{"compound": "Ti₂LaKO₆", "space_group": "P4/mmm", "method": "DFT-LDA", "conventional cell volume (10 atoms) [Å³]": 114.9}
{"compound": "Hg₂CdZn₃S₆", "space_group": "P1", "method": "DFT (PBE)", "cell volume (Z = 1) [Å³]": 278.3}
{"compound": "In₄SiO₈", "space_group": "C2/m", "method": "DFT (PBEsol)", "cell volume V [Å³]": 337.5, "number of formula units Z": 2}
{"compound": "Cr2NH", "space_group": "P63/mmc", "method": "r2SCAN meta-GGA", "conventional cell volume (8 atoms) [Å³]": 59.12}
{"compound": "Bi₃Be₄Cs", "space_group": "P4/mmm", "method": "r2SCAN meta-GGA", "unit cell volume [Å³]": 201.3, "number of formula units Z": 1}
{"compound": "CaFeO3", "space_group": "Imma", "method": "r2SCAN+U", "cell volume V (20 atoms) [Å³]": 214.4}
{"compound": "Bi₂₈Pb₁₁Sr₂₈K₄", "space_group": "P23", "method": "r2SCAN+rVV10", "volume of the conventional unit cell [Å³]": 2780, "number of atoms in the cell": 71}
{"compound": "SrCsH₃", "space_group": "Pm3̄m", "method": "r2SCAN+rVV10", "cell volume V [Å³]": 112.6, "number of atoms in the cell": 5}
{"compound": "PbZn4Te2Se3", "space_group": "Cm", "method": "PET-OMAD-S (machine-learned potential)", "unit cell volume [Å³]": 535.8, "number of formula units Z": 2}
{"compound": "Np₂KI₆", "space_group": "P3̄1m", "method": "r2SCAN+rVV10", "unit cell volume (Z = 1) [Å³]": 410.9}
{"compound": "Hf₅Si₄", "space_group": "P4₁2₁2", "method": "r2SCAN meta-GGA", "volume of the unit cell [Å³]": 635.8, "number of atoms in the cell": 36, "volume per atom [Å³]": 17.66}
{"compound": "SnPb₅Se₃S₃", "space_group": "P4/mmm", "method": "DFT (PBEsol)", "unit-cell volume [Å³]": 320.7, "number of formula units Z": 1}
{"compound": "Rh₂ScYTe₂", "space_group": "P4̄m2", "method": "HSE06 hybrid DFT", "volume of the conventional unit cell [Å³]": 129.1, "number of atoms in the cell": 6}
{"compound": "NiPd", "space_group": "R3̄m", "method": "CHGNet 0.3.0 (machine-learned potential)", "cell volume V (hexagonal axes, Z = 3) [Å³]": 80.38}
{"compound": "Na₅LiO₆", "space_group": "P6̄m2", "method": "r2SCAN meta-GGA", "cell volume V (12 atoms) [Å³]": 140.4}
{"compound": "NaH₂As₃O₉", "space_group": "P1̄", "method": "r2SCAN meta-GGA", "cell volume V [Å³]": 346.6, "number of atoms in the cell": 30}
{"compound": "NaAlNBr", "space_group": "R3m", "method": "DFT (PBEsol)", "unit cell volume (hexagonal axes, 12 atoms) [Å³]": 281.3}
{"compound": "PrLuO3", "space_group": "Pnma", "method": "r2SCAN meta-GGA", "cell volume V [Å³]": 290.0, "number of formula units Z": 4, "volume per atom [Å³]": 14.50}
{"compound": "NaLaVO4", "space_group": "P4/nmm", "method": "SevenNet-0 (machine-learned potential)", "remark": "not the ground state", "unit-cell volume [Å³]": 187.6, "number of formula units Z": 2}
{"compound": "Mo2VSe5Te", "space_group": "Cm", "method": "r2SCAN+D3(BJ)", "conventional cell volume [Å³]": 383.2, "number of atoms in the cell": 18}
{"compound": "Pb2Sn2SeSTe2", "space_group": "Pm", "method": "HSE06 hybrid DFT", "conventional cell volume [Å³]": 243.1, "number of atoms in the cell": 8, "volume per atom [Å³]": 30.38}
{"compound": "Cs₃P₇", "space_group": "P4₁", "method": "r2SCAN meta-GGA", "unit cell volume (Z = 4) [Å³]": 1416}
{"compound": "ZnMg₃O₄", "space_group": "C2/m", "method": "MACE-MPA-0 (machine-learned potential)", "unit-cell volume [Å³]": 156.1, "number of formula units Z": 2}
{"compound": "GaInAg₂SSe₃", "space_group": "P1", "method": "optPBE-vdW", "conventional cell volume [Å³]": 212.8, "number of formula units Z": 1, "volume per atom [Å³]": 26.60}
{"compound": "Cu₄PdTa", "space_group": "F4̄3m", "method": "PET-OMat-S (machine-learned potential)", "cell volume [Å³]": 314.4, "number of atoms in the cell": 24}
{"compound": "Fe14CoNi", "space_group": "Cmmm", "method": "DFT (PBEsol)", "conventional cell volume (32 atoms) [Å³]": 350.5, "volume per atom [Å³]": 10.95}
{"compound": "AlGaP₂", "space_group": "Cm", "method": "r2SCAN meta-GGA", "unit-cell volume [Å³]": 489.1, "number of atoms in the cell": 24}
{"compound": "TiMo", "space_group": "P21/m", "method": "r2SCAN meta-GGA", "unit cell volume (4 atoms) [Å³]": 63.77, "volume per atom [Å³]": 15.94}
{"compound": "In₃AuBa", "space_group": "I4mm", "method": "AM05", "unit cell volume [Å³]": 273.8, "number of atoms in the cell": 10}
{"compound": "InGa5Al2P8", "space_group": "R3m", "method": "DFT (PBEsol)", "unit cell volume (hexagonal axes) [Å³]": 1000, "number of atoms in the cell": 48}
{"compound": "pyrite-type CoPS", "method": "optPBE-vdW", "unit cell volume [Å³]": 162.7, "number of atoms in the cell": 12}
{"compound": "AgBiTeI2", "space_group": "P3m1", "method": "vdW-DF3-opt2", "cell volume V (Z = 1) [Å³]": 184.2}